Calculated properties

- β-Ga2O3 (C2/m), La on the Ga site (La(Ga)), Wyckoff 4i, x = 0.34, y = 0, z = 0.19, growth conditions giving the defect its lowest formation energy: r2SCAN with HSE06 band edges formation energy in the 0 charge state with the Fermi level at the valence band maximum 2.46 eV
- MgCd4Se5 (I-4), Se self-interstitial (Se(i)), optimal growth conditions for forming the defect: r2SCAN+rVV10 with HSE06 band edges formation energy in the +2 charge state with the Fermi level at the valence band maximum 1.11 eV, formation energy in the +1 charge state with the Fermi level at the valence band maximum 1.17 eV, formation energy in the 0 charge state with the Fermi level at the valence band maximum 1.52 eV, formation energy in the -1 charge state with the Fermi level at the valence band maximum 4.15 eV
- AgCd2AlO4 (I-42m), Cd-on-Al antisite (Cd(Al)), at the chemical potentials of the host's decomposition phases: r2SCAN with HSE06 band edges formation energy in the 0 charge state with the Fermi level at the valence band maximum 2.11 eV, formation energy in the -1 charge state with the Fermi level at the valence band maximum 3.19 eV
- Ca3BN3 (P4/mmm), C on the N site (C(N)), Wyckoff position 2g (0, 0, 0.33), chemical potential limit giving the lowest defect formation energy: r2SCAN with HSE06 band edges formation energy in the 0 charge state with the Fermi level at the valence band maximum 1.16 eV, formation energy in the -1 charge state with the Fermi level at the valence band maximum 1.21 eV
- YSbSe3 (P21/m), Dy on the Y site (Dy(Y)), optimal growth conditions for forming the defect: r2SCAN+rVV10 with HSE06 band edges formation energy in the 0 charge state with the Fermi level at the valence band maximum 0.07 eV
- Mg3ZnO4 (Pmmm), N on the O site (N(O)), defect at 2s (0.5, 0, 0.24), synthesis conditions under which it forms most readily: r2SCAN with HSE06 band edges formation energy in the 0 charge state with the Fermi level at the valence band maximum 3.16 eV, formation energy in the -1 charge state with the Fermi level at the valence band maximum 5.00 eV
- CuIn3P2Te2 (P-4m2), N on Te's site, in the growth that favours it most: r2SCAN+rVV10 with HSE06 band edges (remark: further charges may be stable) formation energy in the 0 charge state with the Fermi level at the valence band maximum 2.88 eV, formation energy in the -1 charge state with the Fermi level at the valence band maximum 3.21 eV
- BaSi6N8 (Imm2), missing Si atom (v(Si)), defect at 4d (0, 0.37, 0.48), synthesis conditions under which it forms most readily: r2SCAN with HSE06 band edges formation energy in the -3 charge state with the Fermi level at the valence band maximum 13.96 eV, formation energy in the -4 charge state with the Fermi level at the valence band maximum 18.18 eV
- SrCaTeSe (R3m), missing Sr atom (v(Sr)), optimal growth conditions for forming the defect: r2SCAN+rVV10 with HSE06 band edges formation energy in the +2 charge state with the Fermi level at the valence band maximum 1.69 eV, formation energy in the -1 charge state with the Fermi level at the valence band maximum 2.49 eV, formation energy in the -2 charge state with the Fermi level at the valence band maximum 3.27 eV
- BaO2 (C2/c), S on O's site, in equilibrium with the phases into which the crystal would decompose: r2SCAN with HSE06 band edges (remark: further charges may be stable) formation energy in the +1 charge state with the Fermi level at the valence band maximum 5.95 eV, formation energy in the 0 charge state with the Fermi level at the valence band maximum 7.38 eV
- CaCuN (P42/mmc), missing Ca atom (v(Ca)), optimal growth conditions for forming the defect: r2SCAN with HSE06 band edges (remark: further charges may be stable) formation energy in the -1 charge state with the Fermi level at the valence band maximum 5.35 eV, formation energy in the -2 charge state with the Fermi level at the valence band maximum 5.50 eV
- Ba3Ti2O7 (Fmm2), N on the O site (N(O)), Wyckoff position 16e (0.24, 0.09, 0.27), at the chemical potential limit most favorable to the defect: r2SCAN with HSE06 band edges formation energy in the 0 charge state with the Fermi level at the valence band maximum 2.04 eV, formation energy in the -1 charge state with the Fermi level at the valence band maximum 3.78 eV